DFT results

Ti5Pb4 (I4/mmm) was studied in PBEsol, where its unit cell volume (18 atoms) equals 361.2 Å³. Within revPBE, WC-type TaC (P-6m2) is found to have a unit cell volume (Z = 1) of 23.48 Å³. RaPdCl6 (R-3m) was studied in HSE06, where its unit cell volume (hexagonal axes, 24 atoms) equals 657.5 Å³. InAl3N4 (P3m1) was studied in PET-MAD-S 1.6 (machine-learned potential), where its unit cell volume (8 atoms) equals 93.18 Å³. Fe2B7 (C2/m) was studied in r2SCAN, where its unit cell volume (Z = 8) equals 524.2 Å³. Within AM05, Ir2P (Fm-3m) is found to have a unit cell volume (Z = 4) of 168.3 Å³. Within r²SCAN+rVV10, Li3Mg3SbAs2 (Imm2) is found to have a unit cell volume (Z = 2) of 376.0 Å³. Rb2SnO2F2 (I4/mmm) was studied in r²SCAN+rVV10, where its unit cell volume (Z = 2) equals 231.4 Å³. DyInSe2 (R-3m) was studied in HSE06, where its unit cell volume (hexagonal axes, Z = 3) equals 341.6 Å³. Within HSE06+D3, HfSnSe4 (P21/m) is found to have a unit cell volume (12 atoms) of 315.8 Å³ and a volume per atom of 26.32 Å³. RhAgCu2 (Pmm2) was studied in PBEsol, where its unit cell volume (Z = 2) equals 106.6 Å³. Within r2SCAN, Ca4Mg3H14 (P-62m) is found to have a unit cell volume (21 atoms) of 228.9 Å³. Hf3Zr2N5 (Immm) was studied in PET-OMat-S (machine-learned potential), where its unit cell volume equals 237.0 Å³ and its number of atoms in the cell equals 20. Within rigid-ion Morse (force field), ZnSnO3 (R3c) is found to have a unit cell volume (hexagonal axes) of 330.8 Å³ and a number of formula units Z of 6. Mg3Ni3MnO8 (R-3m) was studied in r²SCAN+U, where its unit cell volume (hexagonal axes) equals 437.0 Å³ and its number of atoms in the cell equals 45. Y2SiTe (P4/mmm) was studied in LDA, where its unit cell volume equals 101.9 Å³ and its number of formula units Z equals 1. Within PBE, NaBiO2 (C2/c) is found to have a unit cell volume of 258.3 Å³ and a number of atoms in the cell of 16. Y2CrN (R-3m) was studied in rSCAN, where its unit cell volume (hexagonal axes, 12 atoms) equals 244.7 Å³ and its volume per atom equals 20.40 Å³. Within SevenNet-0 (machine-learned potential), Pr2Fe2O3Se2 (I4/mmm) is found to have a unit cell volume (18 atoms) of 320.2 Å³. Pb2SeTe (Pmm2) was studied in HISS, where its unit cell volume equals 129.2 Å³ and its number of formula units Z equals 1. NaPb (P4/mmm) was studied in PET-MAD-S 1.6 (machine-learned potential), where its unit cell volume (2 atoms) equals 55.36 Å³. Within PET-OMAD-S (machine-learned potential), Na2ScBiSb (P4/nmm) is found to have a unit cell volume (Z = 2) of 300.4 Å³. Within optB88-vdW, Cs3LiF4 (Pm-3m) is found to have a unit cell volume of 202.2 Å³ and a number of formula units Z of 1. Ga4AsTe3 (Cmmm) was studied in PET-OMAD-S (machine-learned potential), where its unit cell volume (Z = 2) equals 365.9 Å³.